Calculated properties

Sn2IF3(100) [Cmcm], top layer half a plane of Sn2IF3, then Sn2IF3, from the bulk band edges by r2SCAN → surface electron affinity 2.78 eV
Cs2CuAuI6(100) [I4/mmm], thickness t = 12.1 Å by HSE06 → surface electron affinity 4.84 eV
HfSnS4 [P21/m], sheet, 2 layers by HSE06+D3 → surface electron affinity 5.01 eV
Ag2SbS3 [Imm2], (100) surface, 9.2 Å film by r2SCAN → surface electron affinity 4.48 eV
CdHg3ZnTe5(11-20) [R3m], thickness t = 4.5 Å by LDA → surface electron affinity 3.62 eV
orthorhombic AgInS2(100), thickness t = 7.0 Å by PBEsol → surface electron affinity 4.67 eV
chalcopyrite AgAlS2 [I-42d], (110) surface, ending in S over AgAl, from the bulk band edges by HSE06 → surface electron affinity 3.73 eV
HgVO3 [P-1], sheet, layer number N = 1 by r²SCAN+rVV10 → surface electron affinity 5.45 eV
Ba4CaTe5, (11-20) film, about 10 Å thick ({110} on the underlying cubic axes), with Sr for the outermost Ba by r2SCAN → electron affinity 2.56 eV
schafarzikite-type NiSb2O4(210), top layer SbO2 (out of Ni2Sb2O4), then SbO2, SbO (out of SbO2), O, Ni2Sb2, O, O, 2 O (out of SbO2), 2 O (out of SbO2), Ni2Sb2O2 (out of Ni2Sb2O4) and SbO2, from the bulk band edges by HSE06 → surface electron affinity 4.15 eV
Mg2Si2AsP3(001) [C2], top layer half a plane of As, then Mg, from the bulk band edges by r2SCAN → surface electron affinity 3.39 eV
AgZnPO4 [P21/c], (021) surface, ending in ZnO over AgO2, from the bulk band edges by r2SCAN → surface electron affinity 4.17 eV
YCrO4F(110) [C2/m], top layer half a plane of O, then half a plane of O and Cr, from the bulk band edges by r2SCAN → surface electron affinity 5.95 eV
YCrSeO6(10-12) [P-31c], top layer O, then 2 O, O, CrSe and 2 O, from the bulk band edges by r²SCAN+U → surface electron affinity 4.17 eV
Cd2In2O5(11-20) [R3m], thickness t = 7.1 Å by r²SCAN+D3(BJ) → surface electron affinity 4.86 eV
cubic perovskite CaTiO3(210), top layer half a plane of CaO, then TiO2, from the bulk band edges by r2SCAN → surface electron affinity 3.84 eV
Ba2MnTaO6(110) [I4/mmm], top layer MnTaO4, then Ba2O2, from the bulk band edges by r²SCAN+U → surface electron affinity 4.44 eV
SiP [R-3m], sheet, 2 layers thick by rVV10 → surface electron affinity 4.30 eV
C14H12N4PbS2(100) [Pc], top layer S (out of HS), then half a plane of C, N and Pb, from the bulk band edges by r²SCAN+rVV10 → surface electron affinity 3.44 eV
Ga4AsP3 [P-43m], (110) surface, ending in Ga2P2 over Ga2AsP, from the bulk band edges by HSE06 → surface electron affinity 3.67 eV
CaZnOS(11-20) [P63mc], top layer CaZnOS, then CaZnOS, from the bulk band edges by HSE06 → surface electron affinity 1.66 eV
SrTi(PO4)2(101) [C2/m], top layer 2 O, then 2 O and P, from the bulk band edges by r2SCAN → surface electron affinity 4.87 eV
Cu2CdGeS4(100) [I-42m], thickness t = 13.6 Å by SG4 → surface electron affinity 4.96 eV
Ca2ZrO4 [Pbam], (010) surface, 4.9 Å film by HSE06 → surface electron affinity 1.27 eV
C5H16Cl2MgO9P2(1-10) [P-1], top layer H (out of H2O3), then 2 H (out of H3Cl), H (out of HO), C (out of CHP2O), H (out of H2O), C (out of CH), 2 H (out of H2O2), C (out of CH), H (out of 3 H), CO, 2 H (out of 3 H), H (out of CH), 2 O (out of H2O2), H (out of CH), HO (out of H2O), HP2O (out of CHP2O), HOCl (out of H4OCl), HO3 (out of H2O3) and CCl, from the bulk band edges by r²SCAN+rVV10 → surface electron affinity 1.33 eV
Sb2S3(21-1) [P21/m], top layer Sb2S3, then Sb2S3, from the bulk band edges by HSE06 → surface electron affinity 3.90 eV
Sr4CoHfO8(010) [Cmmm], top layer O, then O and 2 Sr, from the bulk band edges by r²SCAN+U → surface electron affinity 2.43 eV
Ba2Cu2O5(011) [Pna21], top layer Ba, then O, from the bulk band edges by r2SCAN → surface electron affinity 2.43 eV
half-Heusler YPdBi(100), top layer YBi, then Pd, from the bulk band edges by r2SCAN → surface electron affinity 3.13 eV
InBiS2(010) [C2/m], thickness t = 7.4 Å by HISS (remark: doubtful: this k-mesh is coarse for a metal) → surface electron affinity 4.41 eV
Sb4S3Te3 [P2/m], sheet, 2 layers by HSE06+D3(BJ) (remark: doubtful: the cells may differ in a second way, such as a distortion that only some of them made, so their differences needn't come from the stated change) → surface electron affinity 4.75 eV
BaSrSeS [R3m], (10-14) surface, ending in BaSrSeS over BaSrSeS, from the bulk band edges by HSE06 → surface electron affinity 1.96 eV